Simulation summary

Compound	Space group	System	Method	Remark	Result	experiment
orthorhombic CsLiTiSe3	No. 63	-	r2SCAN+rVV10	-	atomic volume 26.9 Å^3/atom	-
orthorhombic Ba3Ag2In9	No. 71	-	r2SCAN	-	Ba 5d projected DOS at the Fermi level (states/eV per Ba atom) 0.34; Ag 4d projected DOS at the Fermi level (states/eV per Ag atom) 0.035; In 5s projected DOS at the Fermi level (states/eV per In atom) 0.044; In 5p projected DOS at the Fermi level (states/eV per In atom) 0.24	-
cubic Ag3TaS4	No. 215	tantalum-on-silver antisite defect	r2SCAN+rVV10 with HSE06 band edges	further charges may be stable	ε(+/0) − Ev 1.06 eV; Ec − ε(+/0) 1.72 eV; ε(0/−) − Ev 2.50 eV; Ec − ε(0/−) 0.27 eV	-
tetragonal Mg6ZnFeO8	No. 123	-	r2SCAN+U	-	E_above_hull 21 meV atom⁻¹; volumetric mass density 4.32 g/cm^3	-
orthorhombic Lu2GeO5	No. 62	-	r2SCAN	-	b-axis electron effective mass 0.41 m_e; c-axis electron effective mass 0.41 m_e; a-axis electron effective mass 0.44 m_e	-
orthorhombic MgCu5Al7	No. 44	-	r2SCAN	-	Cu 3d PDOS per atom integrated over occupied states 9.7; occupied Cu 3d band center relative to the Fermi level -4.08 eV; Al 3p PDOS per atom integrated over occupied states 2.5; occupied Al 3p band center relative to the Fermi level -4.18 eV	-
sphalerite (ZnS)	-	-	r2SCAN	-	mean Bader effective charge QB of Zn 0.96 e; mean Bader effective charge QB of S -0.96 e	-
ZnO	P42/mnm	-	DD-PBE0	-	calculated direct band gap 2.550 eV	ZnO (P63mc): band gap = 3.2 eV (300 K)